Calculated properties

potassium pyrovanadate (K4V2O7) (No. 12) by r2SCAN+U → calculated density 2.51 g/cm³, formation energy ΔE_cp relative to the most competing phases 86 meV per atom
Sr2AgSi3 (No. 69) by r2SCAN → calculated density 4.25 g/cm³, formation energy ΔE_cp relative to the most competing phases -115 meV per atom, E_coh 3.94 eV per atom, density of states at the Fermi energy 0.12 per eV per atom
Pd3Bi5Sb (P31m) by r2SCAN → calculated density 10.73 g/cm³, E_coh 3.11 eV per atom, density of states at the Fermi energy 0.42 per eV per atom
Cu2BeGeTe4 (I-4) by r2SCAN+rVV10 → calculated density 5.92 g/cm³, formation energy ΔE_cp relative to the most competing phases 10 meV per atom, E_coh 3.47 eV per atom